{"compound": "YGeF₇", "space_group": "#4", "method": "DFT-r2SCAN", "unit-cell volume (18 atoms) [Å³]": 239.6}
{"compound": "YTi₂Si₂", "space_group": "#164", "method": "PET-OMat-S (machine-learned potential)", "unit-cell volume [Å³]": 104.3, "number of formula units Z": 1, "volume per atom [Å³]": 20.86}
{"compound": "CsKAu2Cl6", "space_group": "I-4m2", "method": "r2SCAN+rVV10", "unit-cell volume (20 atoms) [Å³]": 566.4, "volume per atom [Å³]": 28.32}
{"compound": "LaPd₃P₂", "space_group": "#12", "method": "DFT-r2SCAN", "unit-cell volume (36 atoms) [Å³]": 623.5}
{"compound": "ordered BiSeI₀.₅Br₀.₅", "space_group": "#6", "method": "HSE06+D3(BJ)", "unit-cell volume (6 atoms) [Å³]": 190.7}
{"compound": "AgAuSn", "space_group": "#139", "method": "DFT-PBEsol", "unit-cell volume [Å³]": 236.6, "number of atoms in the cell": 12}
{"compound": "NbWCrN₃", "space_group": "#156", "method": "MACE-MPA-0 (machine-learned potential)", "remark": "not the ground state", "unit-cell volume (6 atoms) [Å³]": 59.32}
{"compound": "BaCaN₄", "space_group": "#5", "method": "DFT-r2SCAN", "unit-cell volume [Å³]": 186.4, "number of formula units Z": 2}
{"compound": "Hf₂WVO₈", "space_group": "#65", "method": "SevenNet-l3i5 (machine-learned potential)", "unit-cell volume [Å³]": 290.6, "number of atoms in the cell": 24, "volume per atom [Å³]": 12.11}
{"compound": "Tl₂SiS₃", "space_group": "#2", "method": "r2SCAN+rVV10", "unit-cell volume (Z = 2) [Å³]": 310.0}
{"compound": "TiTaOs₂", "space_group": "#51", "method": "DFT-PBE", "unit-cell volume [Å³]": 124.2, "number of formula units Z": 2}
{"compound": "Cs₂MgPbTe₄", "space_group": "#121", "method": "LDA+SOC", "unit-cell volume (Z = 2) [Å³]": 578.5, "volume per atom [Å³]": 36.16}
{"compound": "AgCdAlTe₃", "space_group": "#9", "method": "DFT-r2SCAN", "unit-cell volume (Z = 4) [Å³]": 773.0}
{"compound": "Ta₄P₄TeSe₃", "space_group": "#5", "method": "SG4", "unit-cell volume [Å³]": 417.2, "number of formula units Z": 2}
{"compound": "monoclinic Ce₃Al", "method": "DFT-r2SCAN", "unit-cell volume (Z = 4) [Å³]": 421.8}
{"compound": "Mg6Sn5Bi", "space_group": "Immm", "method": "PET-OMat-S (machine-learned potential)", "unit-cell volume (24 atoms) [Å³]": 591.0}
{"compound": "magnesium zirconium trioxide (MgZrO₃)", "space_group": "#62", "method": "MACE-MPA-0 (machine-learned potential)", "unit-cell volume (Z = 4) [Å³]": 237.2, "volume per atom [Å³]": 11.86}
{"compound": "CsHg₂", "space_group": "#74", "method": "DFT-PBEsol", "unit-cell volume [Å³]": 424.2, "number of atoms in the cell": 12}
{"compound": "MoMn₃Ge₂C₂", "space_group": "#156", "method": "DFT-r2SCAN", "unit-cell volume (Z = 1) [Å³]": 93.60}
{"compound": "CoPdAs", "space_group": "#216", "method": "SOGGA", "unit-cell volume (12 atoms) [Å³]": 172.4}
{"compound": "SbAs", "space_group": "R-3m", "method": "r2SCAN+D4", "unit-cell volume (hexagonal axes, Z = 6) [Å³]": 337.8}
{"compound": "Cs₂LiP", "space_group": "#63", "method": "r2SCAN+rVV10", "unit-cell volume [Å³]": 549.1, "number of formula units Z": 4}
{"compound": "Mg4SnS2Se3", "space_group": "R-3m", "method": "PET-OMat-S (machine-learned potential)", "unit-cell volume (hexagonal axes) [Å³]": 632.0, "number of formula units Z": 3}
{"compound": "V2Co", "space_group": "I4/mcm", "method": "DFT-HSE06", "unit-cell volume [Å³]": 146.0, "number of formula units Z": 4, "volume per atom [Å³]": 12.17}
{"compound": "tetragonal tungstic oxide", "space_group": "#130", "method": "DFT-PBE", "unit-cell volume (16 atoms) [Å³]": 227.3}
{"compound": "SrHfTeO₆", "space_group": "#149", "method": "MACE-MPA-0 (machine-learned potential)", "unit-cell volume (9 atoms) [Å³]": 137.6}
{"compound": "InSb₃S₆", "space_group": "#160", "method": "DFT (LDA)", "unit-cell volume (hexagonal axes) [Å³]": 671.0, "number of atoms in the cell": 30}
{"compound": "Pt2Co3", "space_group": "P-3m1", "method": "EAM (force field)", "unit-cell volume (5 atoms) [Å³]": 68.19}
{"compound": "NaBaSr₂GaSbAsTe₂", "space_group": "#14", "method": "r2SCAN+rVV10", "unit-cell volume [Å³]": 1191, "number of atoms in the cell": 36}
{"compound": "hcp gold", "method": "DFT-PBE", "unit-cell volume [Å³]": 36.02, "number of atoms in the cell": 2}
{"compound": "Cs2USe4", "space_group": "I4/mmm", "method": "r2SCAN+D4", "unit-cell volume [Å³]": 526.8, "number of formula units Z": 2, "volume per atom [Å³]": 37.63}
{"compound": "Ga3PBiSb", "space_group": "Imm2", "method": "PET-OMat-S (machine-learned potential)", "unit-cell volume [Å³]": 334.0, "number of atoms in the cell": 12}